| compound | space group | system | method | calculated band gap [eV] |
|---|---|---|---|---|
| Au2 Pd8 Y1 | C2/m, #12 | - | r2SCAN | 0.00 |
| Ge3 Mn2 Pt1 Sc3 | Amm2, #38 | FM state | r2SCAN | 0.00 |
| ordered Al0.25In0.25Ga0.5P0.25Sb0.75 | P1, #1 | - | PBEsol | 0.00 |
| As1 F1 Te1 | P3m1, #156 | - | DD-r2SCANH | 2.05 |